Simulation summary

NiTi2O5 (space group #15) / r2SCAN+U / B/G 2.26 / longitudinal sound velocity 8.12 km s⁻¹ / shear wave velocity 4.28 km s⁻¹ / v_m 4.79 km s⁻¹ / Debye temperature 652 K / amorphous limit of the lattice thermal conductivity 1.9 W/m·K
CeAgBiS4 (space group Imma) / r2SCAN+rVV10 / B/G 3.75 / longitudinal sound velocity 3.89 km s⁻¹ / shear wave velocity 1.72 km s⁻¹ / v_m 1.95 km s⁻¹ / Debye temperature 196 K / amorphous limit of the lattice thermal conductivity 0.47 W/m·K
TaIrGa (space group #187) / r2SCAN (remark: metallic, and in good metals electrons carry most of the heat) / B/G 2.20 / longitudinal sound velocity 4.96 km s⁻¹ / shear wave velocity 2.64 km s⁻¹ / v_m 2.95 km s⁻¹ / Debye temperature 353 K / amorphous limit of the lattice thermal conductivity 0.92 W/m·K
sodium calcium pyrophosphate (space group #2) / r2SCAN / B/G 1.80 / longitudinal sound velocity 5.63 km s⁻¹ / shear wave velocity 3.18 km s⁻¹ / v_m 3.54 km s⁻¹ / Debye temperature 447 K / amorphous limit of the lattice thermal conductivity 1.2 W/m·K
RbBi(SeO4)2 (space group P-3) / r2SCAN / B/G 1.45 / longitudinal sound velocity 2.58 km s⁻¹ / shear wave velocity 1.55 km s⁻¹ / v_m 1.71 km s⁻¹ / Debye temperature 195 K / amorphous limit of the lattice thermal conductivity 0.46 W/m·K
CrTaSe4 (space group #10) / r2SCAN+rVV10 (remark: metallic, and in good metals electrons carry most of the heat) / B/G 1.79 / longitudinal sound velocity 2.97 km s⁻¹ / shear wave velocity 1.68 km s⁻¹ / v_m 1.86 km s⁻¹ / Debye temperature 196 K / amorphous limit of the lattice thermal conductivity 0.44 W/m·K
strontium indium sulfide (space group #70) / r2SCAN+rVV10 / B/G 1.95 / longitudinal sound velocity 4.10 km s⁻¹ / shear wave velocity 2.26 km s⁻¹ / v_m 2.52 km s⁻¹ / Debye temperature 254 K / amorphous limit of the lattice thermal conductivity 0.55 W/m·K
MnN4H8Cl2 (space group C2/m) / r2SCAN+rVV10 / B/G 1.98 / longitudinal sound velocity 4.71 km s⁻¹ / shear wave velocity 2.58 km s⁻¹ / v_m 2.88 km s⁻¹ / Debye temperature 403 K / amorphous limit of the lattice thermal conductivity 1.2 W/m·K
Hf2Te3 (space group #148) / r2SCAN+rVV10 (remark: metallic, and in good metals electrons carry most of the heat) / B/G 1.54 / longitudinal sound velocity 3.60 km s⁻¹ / shear wave velocity 2.13 km s⁻¹ / v_m 2.36 km s⁻¹ / Debye temperature 232 K / amorphous limit of the lattice thermal conductivity 0.48 W/m·K
Al(TeO3)F (space group #14) / r2SCAN / B/G 1.52 / longitudinal sound velocity 5.78 km s⁻¹ / shear wave velocity 3.42 km s⁻¹ / v_m 3.79 km s⁻¹ / Debye temperature 491 K / amorphous limit of the lattice thermal conductivity 1.3 W/m·K
MgTi2CoIr2Ga2 (space group #115) / r2SCAN (remark: metallic, and in good metals electrons carry most of the heat) / B/G 2.41 / longitudinal sound velocity 5.20 km s⁻¹ / shear wave velocity 2.69 km s⁻¹ / v_m 3.01 km s⁻¹ / Debye temperature 369 K / amorphous limit of the lattice thermal conductivity 1.0 W/m·K
SrCa2SnS4 (space group #10) / r2SCAN+rVV10 / B/G 1.66 / longitudinal sound velocity 5.56 km s⁻¹ / shear wave velocity 3.21 km s⁻¹ / v_m 3.56 km s⁻¹ / Debye temperature 366 K / amorphous limit of the lattice thermal conductivity 0.79 W/m·K
half-Heusler LuNiBi (space group #216) / r2SCAN / B/G 1.59 / longitudinal sound velocity 3.87 km s⁻¹ / shear wave velocity 2.26 km s⁻¹ / v_m 2.51 km s⁻¹ / Debye temperature 269 K / amorphous limit of the lattice thermal conductivity 0.61 W/m·K
CoRhGaAl (space group #216) / r2SCAN (remark: metallic, and in good metals electrons carry most of the heat) / B/G 2.17 / longitudinal sound velocity 5.97 km s⁻¹ / shear wave velocity 3.19 km s⁻¹ / v_m 3.57 km s⁻¹ / Debye temperature 456 K / amorphous limit of the lattice thermal conductivity 1.3 W/m·K
Ba4Zn2Ga3 (space group C2/m) / r2SCAN (remark: metallic, and in good metals electrons carry most of the heat) / B/G 1.71 / longitudinal sound velocity 2.88 km s⁻¹ / shear wave velocity 1.65 km s⁻¹ / v_m 1.84 km s⁻¹ / Debye temperature 173 K / amorphous limit of the lattice thermal conductivity 0.35 W/m·K
Zr5Te (space group C2/m) / r2SCAN (remark: metallic, and in good metals electrons carry most of the heat) / B/G 3.32 / longitudinal sound velocity 4.37 km s⁻¹ / shear wave velocity 2.03 km s⁻¹ / v_m 2.28 km s⁻¹ / Debye temperature 239 K / amorphous limit of the lattice thermal conductivity 0.58 W/m·K
ScAgGa (space group #187) / r2SCAN (remark: metallic, and in good metals electrons carry most of the heat) / B/G 1.86 / longitudinal sound velocity 4.87 km s⁻¹ / shear wave velocity 2.72 km s⁻¹ / v_m 3.03 km s⁻¹ / Debye temperature 342 K / amorphous limit of the lattice thermal conductivity 0.82 W/m·K
NiRh4Al5 (space group #123) / r2SCAN (remark: metallic, and in good metals electrons carry most of the heat) / B/G 2.00 / longitudinal sound velocity 6.67 km s⁻¹ / shear wave velocity 3.66 km s⁻¹ / v_m 4.08 km s⁻¹ / Debye temperature 517 K / amorphous limit of the lattice thermal conductivity 1.4 W/m·K
ZrIrSi2 (space group #63) / r2SCAN (remark: metallic, and in good metals electrons carry most of the heat) / B/G 3.71 / longitudinal sound velocity 5.24 km s⁻¹ / shear wave velocity 2.33 km s⁻¹ / v_m 2.63 km s⁻¹ / Debye temperature 310 K / amorphous limit of the lattice thermal conductivity 0.86 W/m·K
YRuIrGe2 (space group #119) / r2SCAN (remark: metallic, and in good metals electrons carry most of the heat) / B/G 1.94 / longitudinal sound velocity 5.16 km s⁻¹ / shear wave velocity 2.85 km s⁻¹ / v_m 3.18 km s⁻¹ / Debye temperature 364 K / amorphous limit of the lattice thermal conductivity 0.89 W/m·K
Zr4GeSb (space group #124) / r2SCAN (remark: metallic, and in good metals electrons carry most of the heat) / B/G 1.47 / longitudinal sound velocity 5.62 km s⁻¹ / shear wave velocity 3.36 km s⁻¹ / v_m 3.71 km s⁻¹ / Debye temperature 398 K / amorphous limit of the lattice thermal conductivity 0.89 W/m·K
MgZn2Se3 (space group #9) / r2SCAN / B/G 2.42 / longitudinal sound velocity 4.50 km s⁻¹ / shear wave velocity 2.32 km s⁻¹ / v_m 2.60 km s⁻¹ / Debye temperature 269 K / amorphous limit of the lattice thermal conductivity 0.61 W/m·K
Y2GaSi (space group #38) / r2SCAN (remark: metallic, and in good metals electrons carry most of the heat) / B/G 1.33 / longitudinal sound velocity 5.73 km s⁻¹ / shear wave velocity 3.51 km s⁻¹ / v_m 3.88 km s⁻¹ / Debye temperature 407 K / amorphous limit of the lattice thermal conductivity 0.88 W/m·K
Mg2Ir3Sn (space group Cmmm) / r2SCAN (remark: metallic, and in good metals electrons carry most of the heat) / B/G 1.83 / longitudinal sound velocity 4.82 km s⁻¹ / shear wave velocity 2.71 km s⁻¹ / v_m 3.01 km s⁻¹ / Debye temperature 361 K / amorphous limit of the lattice thermal conductivity 0.92 W/m·K